Simulation summary

With r2SCAN, we obtain for Cu₆TiTaS₈ (P4̄m2) a mean imaginary part of the interband dielectric function from 800 to 2500 nm of 0.86.

Calculations on La₂SbS (P3̄m1) with r²SCAN+rVV10 yield a mean imaginary part of the interband dielectric function from 800 to 2500 nm of 12.

Calculations on Zr2Ni5Ir (Pbam) with r2SCAN yield a mean imaginary part of the interband dielectric function from 800 to 2500 nm of 21.

With r2SCAN, we obtain for NiCu₈Au₂ (C2/m) a mean imaginary part of the interband dielectric function from 800 to 2500 nm of 22.

With r2SCAN, we obtain for Zr₂Pd₄Pt (C2/m) a mean imaginary part of the interband dielectric function from 800 to 2500 nm of 29.

With r2SCAN, we obtain for ZrBe₅ (P6/mmm) a mean imaginary part of the interband dielectric function from 800 to 2500 nm of 28.

Calculations on Y₃Pd₂Ga₉ (Immm) with r2SCAN yield a mean imaginary part of the interband dielectric function from 800 to 2500 nm of 39.

Calculations on MnRh₄In₃ (P4/mmm) with r2SCAN yield a mean imaginary part of the interband dielectric function from 800 to 2500 nm of 26.